At the r²SCAN level, MnFe3Ni6 (P21/m) shows a states at the Fermi level per eV per atom of its element (Mn 3d) of 0.23, a states at the Fermi level per eV per atom of its element (Fe 3d) of 0.55 and a states at the Fermi level per eV per atom of its element (Ni 3d) of 0.42. At the r²SCAN level, Rh6MgGe3P (P-6m2, no. 187) shows a states at the Fermi level per eV per atom of its element (Rh 4d) of 0.50, a states at the Fermi level per eV per atom of its element (Ge 4s) of 0.038, a states at the Fermi level per eV per atom of its element (Ge 4p) of 0.18 and a states at the Fermi level per eV per atom of its element (P 3p) of 0.14. According to r²SCAN, In4Sn (C2/m) has a states at the Fermi level per eV per atom of its element (In 5s) of 0.13, a states at the Fermi level per eV per atom of its element (In 5p) of 0.27, a states at the Fermi level per eV per atom of its element (Sn 5s) of 0.071 and a states at the Fermi level per eV per atom of its element (Sn 5p) of 0.45. According to r²SCAN, Co2CrW (P4/mmm, no. 123) has a states at the Fermi level per eV per atom of its element (W 5d) of 0.32, a states at the Fermi level per eV per atom of its element (Cr 3d) of 0.56 and a states at the Fermi level per eV per atom of its element (Co 3d) of 0.51. At the r2SCAN+rVV10 level, Ti3SbTe3 (P6_3/m, no. 176) shows a states at the Fermi level per eV per atom of its element (Ti 3d) of 0.79, a states at the Fermi level per eV per atom of its element (Sb 5s) of 0.002, a states at the Fermi level per eV per atom of its element (Sb 5p) of 0.068, a states at the Fermi level per eV per atom of its element (Te 5s) of 0.004 and a states at the Fermi level per eV per atom of its element (Te 5p) of 0.071. According to r²SCAN, Rh5Y2SiB2 (P4/mbm, no. 127) has a states at the Fermi level per eV per atom of its element (Y 4d) of 0.13, a states at the Fermi level per eV per atom of its element (Rh 4d) of 0.22, a states at the Fermi level per eV per atom of its element (Si 3p) of 0.12 and a states at the Fermi level per eV per atom of its element (B 2p) of 0.11. At the r²SCAN level, PtNi2Hf5 (Ibam, no. 72) shows a states at the Fermi level per eV per atom of its element (Hf 5d) of 1.05, a states at the Fermi level per eV per atom of its element (Ni 3d) of 0.53 and a states at the Fermi level per eV per atom of its element (Pt 5d) of 0.24. At the r²SCAN level, PdRbTeO6 (P312, no. 149) shows a states at the Fermi level per eV per atom of its element (Pd 4d) of 0.64, a states at the Fermi level per eV per atom of its element (Te 5s) of 0.004, a states at the Fermi level per eV per atom of its element (Te 5p) of 0.016 and a states at the Fermi level per eV per atom of its element (O 2p) of 0.33. According to r²SCAN, CoGa4Al (I4/mcm) has a states at the Fermi level per eV per atom of its element (Co 3d) of 0.56, a states at the Fermi level per eV per atom of its element (Ga 4s) of 0.072, a states at the Fermi level per eV per atom of its element (Ga 4p) of 0.29 and a states at the Fermi level per eV per atom of its element (Al 3p) of 0.12. According to r2SCAN+rVV10, Eu2SrSbBr3 (P4/mmm, no. 123) has a states at the Fermi level per eV per atom of its element (Sr 4d) of 0.003, a states at the Fermi level per eV per atom of its element (Eu 5d) of 0.005, a states at the Fermi level per eV per atom of its element (Eu 4f) of 0.044, a states at the Fermi level per eV per atom of its element (Sb 5s) of 0.00, a states at the Fermi level per eV per atom of its element (Sb 5p) of 0.009 and a states at the Fermi level per eV per atom of its element (Br 4p) of 0.001. At the r²SCAN level, CoNbB2 (Pnma, no. 62) shows a states at the Fermi level per eV per atom of its element (Nb 4d) of 0.51, a states at the Fermi level per eV per atom of its element (Co 3d) of 0.73 and a states at the Fermi level per eV per atom of its element (B 2p) of 0.092. According to r²SCAN, HfTiCu4 (Cmmm) has a states at the Fermi level per eV per atom of its element (Hf 5d) of 0.42, a states at the Fermi level per eV per atom of its element (Ti 3d) of 0.70 and a states at the Fermi level per eV per atom of its element (Cu 3d) of 0.044. According to r²SCAN, Pd9Sc2Ca (P4/mmm, no. 123) has a states at the Fermi level per eV per atom of its element (Ca 3d) of 0.31, a states at the Fermi level per eV per atom of its element (Sc 3d) of 0.41 and a states at the Fermi level per eV per atom of its element (Pd 4d) of 0.57. At the r²SCAN level, NiCoMg (Amm2, no. 38) shows a states at the Fermi level per eV per atom of its element (Co 3d) of 0.75 and a states at the Fermi level per eV per atom of its element (Ni 3d) of 0.63. According to r²SCAN, In2ZnHf (P4/mmm, no. 123) has a states at the Fermi level per eV per atom of its element (Hf 5d) of 0.57, a states at the Fermi level per eV per atom of its element (Zn 3d) of 0.008, a states at the Fermi level per eV per atom of its element (In 5s) of 0.031 and a states at the Fermi level per eV per atom of its element (In 5p) of 0.15. At the r²SCAN level, Mg4Rh2Ag3 (P-3m1) shows a states at the Fermi level per eV per atom of its element (Rh 4d) of 0.41 and a states at the Fermi level per eV per atom of its element (Ag 4d) of 0.033.